First-principles data

We ran r²SCAN on Hf2MoPd (P4/mmm) and found that its unscreened plasma energy of the conduction electrons is 4.74 eV, its lowest unscreened intraband plasma energy over electric-field directions is 4.21 eV, its lowest plasmon energy is 13.12 eV, its percentage of solar radiation absorbed by an opaque slab is 42 %, its T_lum (film thickness 10 nm) is 22 % and its width of the photon-energy range with hyperbolic dispersion is 0.00 eV.
When SnGe4O9 (C2) is calculated with r²SCAN, the maximum polar-mode LO frequency ω_LO is 988 cm⁻¹.
We ran r²SCAN on SrCuSb2O5 (P-31m) and found that its volume is 16.0 Å3/atom.
When KNpN2 (C2/m) (at 600 K) is calculated with r²SCAN, the lattice thermal conductivity is 4.2 W/mK, the lattice thermal conductivity κ_pure of isotopically pure material is 4.2 W/mK, the phonon thermal conductivity for a grain size of 100 nm is 3.4 W/mK, the lattice thermal diffusivity is 1.9 mm²/s, the constant-volume volumetric heat capacity ρc_v is 2.25 MJ/(m³ K) and the heat-capacity-weighted relative anharmonic linewidth (% of phonon frequency) is 4.1.
We ran r²SCAN on ordered TiIn0.8Al0.2 (P4/mmm) and found that its volume is 18.5 Å3/atom.
When Pd5Au6 (Cmmm) is calculated with r²SCAN, the average QTAIM charge of Pd is 0.11 e and the average QTAIM charge of Au is -0.09 e.
We ran HSE06 + SOC on holes in SrCa2SbN (P4/mmm) and found that its (S²σ/τ)_max at T = 600 K subject to abs(S) ≥ 100 μV/K is 10 ×10¹⁰ W/(m K² s) and its (S²σ/τ)_max at T = 900 K subject to abs(S) ≥ 100 μV/K is 20 ×10¹⁰ W/(m K² s).
We ran a learned potential on amorphous Si50Mg25Y25 oxynitride with 7% N and found that its dens. is 3.349 g/cm3, its number density n is 77.097 atoms/nm³ and its mean coordination of the cations is 4.868.
When Y3Pt2AgIn3 (P-62m) is calculated with r²SCAN, the N(E_F) is 0.44 per eV per atom.
We ran HSE06 on O 1s core-level photoemission in ZnV2O4 (I41/a) and found that its core-level binding energy referenced to the VBM is 528.35 eV.
We ran r²SCAN on Sr3Sn2O7 (Cmc21) and found that its bulk modulus B is 137 GPa.
We ran HSE06 on Hf2RuCu (Fm-3m) (-0.8% uniaxial strain along [110]) and found that its calculated band-gap energy is 0.00 eV.
We ran r²SCAN+U on Cr2PaTiO8 (I-4m2) and found that its total m_s (with SOC) is 5.00 μB per formula unit.
When a sheet of InClBr2 (C2) (1 layer) is calculated with HSEsol, the calculated lowest direct bandgap is 4.478 eV.
We ran PBE on rock salt RbBr and found that its C33 is 27.1 GPa, its C44 is 4.2 GPa and its C66 is 4.2 GPa. Measurements on RbBr (Fm-3m) find a C44 of 3.8 GPa (295 K).
We ran PET-OMat-S (machine-learned potential) on a neutral Ga vacancy (next to 1 N) in Ga2Al2NP3 (P1) (32-atom cell, from the pure elements) and found that its formation energy is 3.05 eV.